First-principles data

| compound | symmetry | functional | result |
|---|---|---|---|
| Cd3S2Se | Cc | Stillinger-Weber (force field) | volume of the unit cell 618.1 Å³; number of atoms in the cell 24 |
| GeO$_{2}$Zn | P4/nmm, no. 129 | rev-vdW-DF2 | conventional cell volume (8 atoms) 108.9 Å³; volume per atom 13.61 Å³ |